compound & symmetry & case & theory & result \\
\hline
Na2AcScSe4 & P2/m, No. 10 & - & DFT (PBEsol) & lowest q = 0 optical phonon frequency ν_opt (minus sign if imaginary) 53.24 cm⁻¹; average ε_∞ 6.561; orientationally averaged refractive index in the long-wavelength limit 2.561 \\
FeSi (iron monosilicide) & Pm-3m, No. 221 & (111) biaxial strain, ε = +2% & DFT (PBEsol) & lowest q = 0 optical phonon frequency ν_opt (minus sign if imaginary) 277.5 cm⁻¹ \\
MgCu2GeSe4 & I-42m, No. 121 & - & N12 & lowest q = 0 optical phonon frequency ν_opt (minus sign if imaginary) 55.69 cm⁻¹ \\
Ti4ZrCu & P4/mmm, No. 123 & - & DFT (PBEsol) & lowest q = 0 optical phonon frequency ν_opt (minus sign if imaginary) 89.75 cm⁻¹ \\
CsNbOBrCl3 & P1, No. 1 & - & PET-OMAD-S (machine-learned potential) & lowest q = 0 optical phonon frequency ν_opt (minus sign if imaginary) 38.74 cm⁻¹ \\
Y3Sc2InN6 & C2/m, No. 12 & - & DFT (PBEsol) & lowest q = 0 optical phonon frequency ν_opt (minus sign if imaginary) -48.93 cm⁻¹ \\
Cs2HgI & Cmcm, No. 63 & same cell size and shape as Cs2HgBr & DFT (PBEsol) & lowest q = 0 optical phonon frequency ν_opt (minus sign if imaginary) 11.75 cm⁻¹ \\
Zr3NiPdCuAl3 & P-6, No. 174 & - & DFT (PBEsol) & lowest q = 0 optical phonon frequency ν_opt (minus sign if imaginary) 128.7 cm⁻¹; phonon resistivity ρ_ph perpendicular to c at room temperature 114.4 μΩ-cm; phonon-induced electrical resistivity in the c direction at room temperature 36.02 μΩ-cm; λ_ep 0.360; mean free path of electrons at room temperature 4.304 nm \\